{"formula": "Sr6As2PI3", "sg": "C2/m", "xc": "r2SCAN+rVV10", "5p orbital population per I atom (occupied states)": 5.7, "VBM-referenced center of mass of the occupied I 5p partial DOS [eV]": -3.70}
{"formula": "Pt3Mg", "sg": "I4/mmm", "xc": "r²SCAN", "5d orbital population per Pt atom (occupied states)": 9.1, "centroid of the occupied Pt 5d PDOS (E_F = 0) [eV]": -3.35}
{"formula": "Rh4NbTi3", "sg": "Pmma", "xc": "r²SCAN", "3d orbital population per Ti atom (occupied states)": 2.7, "centroid of the occupied Ti 3d PDOS (E_F = 0) [eV]": -2.37, "4d orbital population per Nb atom (occupied states)": 4.2, "centroid of the occupied Nb 4d PDOS (E_F = 0) [eV]": -2.83, "4d orbital population per Rh atom (occupied states)": 8.3, "centroid of the occupied Rh 4d PDOS (E_F = 0) [eV]": -3.30}
{"formula": "LaMnNiC2", "sg": "I-4m2", "xc": "r²SCAN", "5d orbital population per La atom (occupied states)": 2.0, "4f orbital population per La atom (occupied states)": 0.3, "centroid of the occupied La 4f PDOS (E_F = 0) [eV]": -1.95, "3d orbital population per Mn atom (occupied states)": 5.8, "centroid of the occupied Mn 3d PDOS (E_F = 0) [eV]": -2.42, "3d orbital population per Ni atom (occupied states)": 8.6}
{"formula": "SrPd5Sb3", "sg": "Cmcm", "xc": "r²SCAN", "4d orbital population per Pd atom (occupied states)": 9.4, "centroid of the occupied Pd 4d PDOS (E_F = 0) [eV]": -3.29, "5s orbital population per Sb atom (occupied states)": 1.6, "centroid of the occupied Sb 5s PDOS (E_F = 0) [eV]": -10.15, "5p orbital population per Sb atom (occupied states)": 3.6, "centroid of the occupied Sb 5p PDOS (E_F = 0) [eV]": -3.77}
{"formula": "Y3Zn3Ge2", "sg": "Cmcm", "xc": "r²SCAN", "4p orbital population per Ge atom (occupied states)": 3.6, "centroid of the occupied Ge 4p PDOS (E_F = 0) [eV]": -2.65}
{"formula": "Pa3Ce3LiS8", "sg": "R-3m", "xc": "r²SCAN", "3p orbital population per S atom (occupied states)": 4.4, "centroid of the occupied S 3p PDOS (E_F = 0) [eV]": -4.41}
{"formula": "GdBaI4", "sg": "C2/c", "xc": "r2SCAN+rVV10", "5p orbital population per Ba atom (occupied states)": 6.0, "VBM-referenced center of mass of the occupied Ba 5p partial DOS [eV]": -15.56, "5d orbital population per Gd atom (occupied states)": 2.1, "4f orbital population per Gd atom (occupied states)": 7.1, "VBM-referenced center of mass of the occupied Gd 4f partial DOS [eV]": -6.41, "5p orbital population per I atom (occupied states)": 5.5}